According to r2SCAN+D3(BJ), C2H12Al2N2 (space group P21/c, monoclinic) (remark: doubtful) has a unit cell dimension c of 11.05 Å and a β (conventional cell) of 115.7 degrees.
At the GGA-PBEsol level, KMnSe2 (space group I-4m2) (remark: doubtful) shows a unit cell dimension c of 13.47 Å.
At the GGA-PBEsol level, B3N2P (space group I-4m2, tetragonal) (+4.5% uniaxial strain along [100]) shows a unit cell dimension c of 11.73 Å, a calculated density of 3.226 g/cm^3, an average nearest-neighbor distance of 1.673 Å, a min. P–1NN distance of 1.862 Å, a largest P–ligand distance in the first coordination shell of 1.893 Å and an avg. transverse strain εT of -0.620 %.
At the r²SCAN level, the Ru-Zn compound Ru3Zn (space group P-6m2, hexagonal) (+2% biaxial strain in the (10-10) plane) shows a unit cell dimension c of 8.687 Å, a calculated density of 10.95 g/cm^3, an average nearest-neighbor distance of 2.631 Å, a min. Zn–1NN distance of 2.705 Å, a largest Zn–ligand distance in the first coordination shell of 2.768 Å and a strain component in the direction normal to (10-10) of -1.127 %.